Calculations on Nb(110) [Im-3m] on Ba3As2O8(01-12) [R-3m] with r2SCAN+rVV10 (remark: this method failed a lab check: work of separation) yield a work of separation of 1.07 J m-2.
With r2SCAN+rVV10, we obtain for Bi2O2Te(103) [I4/mmm] on BeO(10-10) [P63mc] a work of separation of 1.07 J m-2, a shortest distance across the interface of 1.66 Å and an interface dipole of -0.601 eV.
With r2SCAN+rVV10, we obtain for AlF3(10-14) [R-3c] on InP(110) [F-43m] a work of separation of 0.74 J m-2, a shortest distance across the interface of 2.20 Å and an interface dipole of 1.88 eV.
Calculations on the ZrSiO4(100)–Fe(110) interface with r2SCAN+rVV10 (remark: this method failed a lab check: a work of adhesion's change between two substrates) yield a work of separation of 1.28 J m-2, an effective work of adhesion min(W_sep, 2γ_metal) of 1.28 J m-2 and a contact angle (CA) of 123 degrees.
Calculations on RbI(100) [Fm-3m] on Bi2Te3(0001) [R-3m] with r2SCAN+rVV10 yield a work of separation of 0.21 J m-2, a shortest distance across the interface of 3.92 Å and an interface dipole of -0.27 eV.
Calculations on Pm-3m CsPbBr3(100) on P63mc AlN(10-10) with r2SCAN+rVV10 yield a work of separation of 1.16 J m-2, a shortest distance across the interface of 2.33 Å and an interface dipole of -0.219 eV.
With r2SCAN+rVV10, we obtain for I4/mmm In(110) on P63/mcm Hf5Si3(10-10), fit 2 a work of separation of 2.69 J m-2, a shortest distance across the interface of 2.68 Å and a work function of In minus that of Hf5Si3 of 0.236 eV.
Calculations on Ibam Ba2ZnAs2(010) on Fm-3m Mg2Ge(110) with r2SCAN+rVV10 yield a work of separation of 0.603 J m-2, a shortest distance across the interface of 2.95 Å and an interface dipole of -1.81 eV.
With r2SCAN+rVV10, we obtain for Ca2Ta2O7(110) [Fd-3m] on BaF2(110) [Fm-3m] a work of separation of 0.593 J m-2, a shortest distance across the interface of 2.07 Å and an interface dipole of 1.33 eV.
Calculations on In(110) [I4/mmm] on Al2O3(0001) [R-3c] with r2SCAN+rVV10 (remark: this method failed a lab check: work of separation) yield a work of separation of 0.727 J m-2.
With r2SCAN+rVV10, we obtain for C2/c BiO2(100) on P63/mmc MoSe2(0001) a work of separation of 0.263 J m-2, a shortest distance across the interface of 3.42 Å and an interface dipole of -0.0153 eV.
Calculations on ScAlN2(100) [Pmc21] [wurtzite (11-20)] on MgBe2N2(0001) [P-3m1] with r2SCAN+rVV10 yield a work of separation of 1.96 J m-2, a shortest distance across the interface of 1.66 Å and an interface dipole of 1.31 eV.
Calculations on MoSe2(0001) [P63/mmc] on MgTe(10-10) [P63mc] with r2SCAN+rVV10 yield a work of separation of 0.218 J m-2, a shortest distance across the interface of 3.13 Å and an interface dipole of -0.499 eV.
With r2SCAN+rVV10, we obtain for Sb2Te(0001) [P-3m1] on Ge2Sb2Te5(0001) [P-3m1] (remark: this method failed a lab check: work of separation) a work of separation of 0.391 J m-2.
Calculations on Im-3m Cr(100) on Fm-3m SrPo(100) with r2SCAN+rVV10 (remark: this method failed a lab check: work of separation) yield a work of separation of 0.91 J m-2.
Calculations on P4/mbm Nb3B2(110) on Pm-3m NbRh3(110) with r2SCAN+rVV10 yield a work of separation of 5.11 J m-2 and a shortest distance across the interface of 2.15 Å.
Calculations on TiSb2(101) [I4/mcm] on AgAuF4(110) [I4/mcm] with r2SCAN+rVV10 (remark: this method failed a lab check: work of separation) yield a work of separation of 4.61 J m-2.
Calculations on WSi2(101) [I4/mmm] on BaPdS2(110) [Cmcm] with r2SCAN+rVV10 (remark: this method failed a lab check: work of separation) yield a work of separation of 0.73 J m-2.
With r2SCAN+rVV10, we obtain for ZnAs(001) [Pbca] on LiH(100) [Fm-3m] a work of separation of 0.44 J m-2, a shortest distance across the interface of 1.67 Å and an interface dipole of 1.54 eV.
With r2SCAN+rVV10, we obtain for the C54-structured TiSi2(010)–Pb(111) interface a work of separation of 1.23 J m-2, an effective work of adhesion min(W_sep, 2γ_metal) of 0.93 J m-2, a contact angle (CA) of 0 degrees and an interfacial separation of 1.95 Å.
Calculations on In4Sn3O12(001) [P-1] on Li2Se(111) [Fm-3m] with r2SCAN+rVV10 yield a work of separation of 1.11 J m-2, a shortest distance across the interface of 1.76 Å and an interface dipole of 0.91 eV.
With r2SCAN+rVV10, we obtain for Hf3Si2(100) [P4/mbm] on Sr3SnO(100) [Pm-3m] a work of separation of 2.15 J m-2, a shortest distance across the interface of 2.99 Å and a work function of Hf3Si2 minus that of Sr3SnO of 0.03 eV.
With r2SCAN+rVV10, we obtain for Al(100) [Fm-3m] on Ag2O3(010) [Fdd2] (remark: this method failed a lab check: work of separation) a work of separation of 11.0 J m-2.
With r2SCAN+rVV10, we obtain for the β-gallia-structured Ga2O3(010)–Mo(110) interface (remark: the interface didn't stay intact; this method failed a lab check: a work of adhesion's change between two substrates) a work of separation of 2.93 J m-2, an effective work of adhesion min(W_sep, 2γ_metal) of 2.93 J m-2 and a contact angle (CA) of 97 degrees.
Calculations on CaF2(110) [Fm-3m] on SiS2(010) [Ibam] with r2SCAN+rVV10 yield a work of separation of 0.217 J m-2, a shortest distance across the interface of 3.12 Å and an interface dipole of -0.0145 eV.
With r2SCAN+rVV10, we obtain for V2MoO8(010) [Cmm2] on Cu2ZnSnS4(001) [I-4], coincidence cell 2 a work of separation of 0.628 J m-2 and a shortest distance across the interface of 1.91 Å.
With r2SCAN+rVV10, we obtain for TiSe2(0001) [P-3m1] on CaF2(111) [Fm-3m] (remark: this method failed a lab check: work of separation) a work of separation of 0.244 J m-2.
With r2SCAN+rVV10, we obtain for Bi(01-12) [R-3m] on Ni3P(101) [I-4] a work of separation of 1.81 J m-2, a shortest distance across the interface of 2.65 Å and a work function of Bi minus that of Ni3P of -0.97 eV.
Calculations on P63/mmc MnTe(0001) on R3c Ag3AsSe3(11-20) with r2SCAN+rVV10 yield a work of separation of 0.82 J m-2, a shortest distance across the interface of 2.58 Å and an interface dipole of 0.64 eV.
Calculations on BaNb4O6(001) [P4/mmm] on In4Se3(010) [Pnnm] with r2SCAN+rVV10 (remark: this method failed a lab check: work of separation) yield a work of separation of 0.55 J m-2.
With r2SCAN+rVV10, we obtain for ScNbO4(110) [P2/c] on BaZnF4(010) [Cmc21] a work of separation of 0.67 J m-2, a shortest distance across the interface of 2.15 Å and an interface dipole of 0.87 eV.
Calculations on Sr(0001) [P63/mmc] on VN(100) [Fm-3m] with r2SCAN+rVV10 yield a work of separation of 1.47 J m-2, a shortest distance across the interface of 2.55 Å and a work function of Sr minus that of VN of -0.84 eV.